Within PBEsol, Li2AgBiBr6 in R3 (+3% biaxial strain in the (0001) plane) (remark: without LO-TO splitting) is found to have a top optical phonon of 215 cm-1.
cubic Sc$_4$Fe$_7$Ge$_6$ in Im$\bar{3}$m, cubic was studied in r²SCAN, where its field gradient Vzz (Sc) equals 4.79 ×10²¹ V/m², its field gradient's asymmetry (Sc) equals 0.00, its quadrupole coupling size (Sc) equals 25.5 MHz, its highest NQR line (Sc) equals 5.46 MHz, its field gradient Vzz (Ge) equals 4.72 ×10²¹ V/m² and its field gradient's asymmetry (Ge) equals 0.00.